First-principles data

DFT (r2SCAN) gives the (107) surface of La3Ni4Ge4 (Immm) (ending in Ni over Ni and 2 Ge) a specific surface energy of 1.1 J m-2.
DFT (r2SCAN) predicts that the Be2 Ni2 Ru1 Tm1 (201) surface (Cmmm) (nonmagnetic calculation) has a specific surface energy of 2.2 J m-2.
DFT (r2SCAN) predicts that the Al1 Li1 Si1 Te4 (001) surface (Pm) (differently terminated) (remark: may be polar) has a specific surface energy of 0.3 J m-2.
r2SCAN+rVV10 predicts that the La2 O4 (11-1) surface (C2/m) has a specific surface energy of 0.9 J m-2.